DFT results

Calculations on CoHgAsBr (P3m1) with LDA yield a unit-cell volume of 84.45 Å³ and a number of formula units Z of 1.
With PBEsol, we obtain for AgPt3B (P6/mmm) a unit-cell volume of 143.5 Å³ and a number of formula units Z of 2.
Calculations on Na2ZnSiO4 (Pc) with r2SCAN+rVV10 yield a unit-cell volume of 197.1 Å³ and a number of formula units Z of 2.
With PBEsol, we obtain for SnTeO5 (Amm2) a unit-cell volume (14 atoms) of 198.2 Å³.
Calculations on In3PAs2 (I-4m2) with GFN1-xTB (tight binding) yield a unit-cell volume (12 atoms) of 330.4 Å³.
Calculations on Sn2Si4C3Ge3 (P3m1) with r2SCAN+rVV10 yield a unit-cell volume of 208.6 Å³ and a number of formula units Z of 1.
Calculations on FePd (Pm-3m) with EAM (force field) (remark: not the ground state) yield a unit-cell volume (2 atoms) of 26.29 Å³.
Calculations on Ba3CrAs3 (Cmce) with PBE yield a unit-cell volume of 1845 Å³, a number of atoms in the cell of 56 and a volume per atom of 32.94 Å³.
With GFN1-xTB (tight binding), we obtain for Ga4P3N (Pm-3m) a unit-cell volume of 135.5 Å³, a number of formula units Z of 1 and a volume per atom of 16.93 Å³.
With PBEsol, we obtain for BaHgO2 (R-3m) a unit-cell volume (hexagonal axes, Z = 3) of 280.9 Å³.
With optPBE-vdW, we obtain for Fe4Si7Ge (Imm2) a unit-cell volume of 368.1 Å³ and a number of formula units Z of 2.
Calculations on Bi2Se3 (Pnma) with PET-OMat-S (machine-learned potential) yield a unit-cell volume of 606.0 Å³, a number of formula units Z of 4 and a volume per atom of 30.30 Å³.
Calculations on RbKPtC2 (P3m1) with rev-vdW-DF2 yield a unit-cell volume of 125.9 Å³ and a number of formula units Z of 1.
With PBE0, we obtain for CaLaO(BO3) (P-62c) a unit-cell volume (42 atoms) of 565.3 Å³ and a volume per atom of 13.46 Å³.
Calculations on NaAg2PS4 (P-42c) with LDA yield a unit-cell volume of 336.7 Å³ and a number of atoms in the cell of 16.
With PET-OMAD-S (machine-learned potential), we obtain for PbSnSTe (Pmm2) a unit-cell volume of 228.1 Å³ and a number of atoms in the cell of 8.
With r2SCAN, we obtain for RbAg3Sc2Te5 (Cmcm) a unit-cell volume of 1293 Å³ and a number of formula units Z of 4.
With PBEsol, we obtain for In2Te (Cm) a unit-cell volume of 354.0 Å³ and a number of atoms in the cell of 12.
With TM, we obtain for HfZr2Al (I4/mmm) a unit-cell volume of 164.6 Å³ and a number of formula units Z of 2.
Calculations on IrCuSb (P63/mmc) with r2SCAN+rVV10 yield a unit-cell volume (Z = 2) of 94.02 Å³.
Calculations on WRu3CoSi5 (P4mm) with r2SCAN yield a unit-cell volume (10 atoms) of 123.0 Å³.
With r2SCAN, we obtain for Rb4Pb9 (I4mm) a unit-cell volume (Z = 2) of 1132 Å³.
Calculations on Er3Rh4Ge13 (Pm-3n) with r2SCAN yield a unit-cell volume (Z = 2) of 711.2 Å³ and a volume per atom of 17.78 Å³.
With MACE-MPA-0 (machine-learned potential), we obtain for HfZrO4 (Pmmn) a unit-cell volume (12 atoms) of 138.3 Å³ and a volume per atom of 11.53 Å³.
Calculations on HfZrTiTeSe5 (P1) with HSE06+D3(BJ) yield a unit-cell volume of 211.6 Å³, a number of formula units Z of 1 and a volume per atom of 23.51 Å³.
With PBEsol, we obtain for NaAgCdSiS2Se2 (P1) a unit-cell volume (8 atoms) of 192.0 Å³.
Calculations on Mn6CoGe6 (P6/mmm) with r2SCAN yield a unit-cell volume of 182.3 Å³, a number of formula units Z of 1 and a volume per atom of 14.02 Å³.
Calculations on C5H4N2O3Se2 (P-1) with HSE06+D3 yield a unit-cell volume (Z = 2) of 386.6 Å³ and a volume per atom of 12.08 Å³.
With r2SCAN+U, we obtain for FrWF6 (C2/c) a unit-cell volume of 640.6 Å³ and a number of atoms in the cell of 32.
Calculations on Na2CdTiO4 (I-4) with SevenNet-l3i5+D3(BJ) (machine-learned potential) yield a unit-cell volume (Z = 2) of 241.3 Å³.
Calculations on In3Ga3Sb2As2P2 (Cm) with r2SCAN yield a unit-cell volume (Z = 2) of 636.5 Å³.
With r2SCAN, we obtain for Hf3Fe3GaGe2 (P-62m) a unit-cell volume (Z = 1) of 140.8 Å³.